* cubic gallium monoarsenide, Zn–In complex (Zn_Ga–In_Ga): HSE06 net spin moment (charge -1) 0 μB
* zinc-blende SiGe (F-43m), Sn on Ge's site next to a vacancy of Ge, an ordered alloy: HSE06 (remark: Sn_Ge–v_Ge(-1) can rearrange into a lower defect) net spin moment (charge -1) 1 μB
* diamond cubic elemental silicon (Fd-3m), Fe–Sn complex (Fe_i–Sn_Si): HSE06 net spin moment (charge +1) 3 μB, net spin moment (charge 0) 2 μB
* beta-trisilicon tetranitride, Hf incorporated on the Si sublattice: HSE06 net spin moment (charge 0) 0 μB, net spin moment (charge -1) 1 μB
* rock-salt magnesium monoxide, Ti–Al complex (Ti_Mg–Al_Mg): HSE06 net spin moment (charge +3) 0 μB, net spin moment (charge +2) 1 μB, net spin moment (charge +1) 2 μB, net spin moment (charge 0) 3 μB
* zinc-blende AlAs (F-43m), C on As's site next to Si on Al's site: HSE06 net spin moment (charge 0) 0 μB
* beta-gallia, N–Ge complex (N_O–Ge_Ga): HSE06 net spin moment (charge +2) 0 μB, net spin moment (charge +1) 1 μB, net spin moment (charge 0) 0 μB
* α-aluminium oxide, N incorporated on the O sublattice: HSE06 net spin moment (charge +3) 0 μB, net spin moment (charge +2) 1 μB, net spin moment (charge 0) 1 μB, net spin moment (charge -1) 0 μB
* m-hafnium dioxide, N–N complex (N_i–N_i): HSE06 net spin moment (charge +4) 0 μB, net spin moment (charge +2) 0 μB, net spin moment (charge 0) 0 μB, net spin moment (charge -1) 1 μB, net spin moment (charge -2) 0 μB
* low quartz (silicon(IV) oxide), Na–Ga complex (Na_i–Ga_Si): HSE06 (remark: the host may rearrange around Ga_Si–Na_i(-2); Ga_Si–Na_i(-2) may not be converged; some electrons of Ga_Si–Na_i(-2) may be the host's own) net spin moment (charge -2) 0 μB
* cuprite dicopper oxide, H–vacancy complex (H_i–v_Cu): HSE06 net spin moment (charge 0) 0 μB
* cubic scandium(III) oxide, H–vacancy complex (H_i–v_Sc): HSE06 (remark: the host may rearrange around v_Sc–H_i(+2)) net spin moment (charge +2) 2 μB
* bixbyite indium sesquioxide (Ia-3), Zn–W complex (Zn_In–W_In): HSE06 net spin moment (charge +2) 0 μB
* 4H-carborundum (P6_3mc), vacancy–Sc complex (v_Si–Sc_Si): HSE06 (remark: Sc_Si–v_Si(-2) can rearrange into a lower defect; Sc_Si–v_Si can rearrange into a lower defect; another spin is within 0.1 eV) net spin moment (charge -2) 3 μB
* zinc-blende indium monophosphide, Zn–Si complex (Zn_In–Si_In): HSE06 net spin moment (charge 0) 0 μB
* 2H-aluminium nitride, Ga incorporated on the Al sublattice: HSE06 net spin moment (charge 0) 0 μB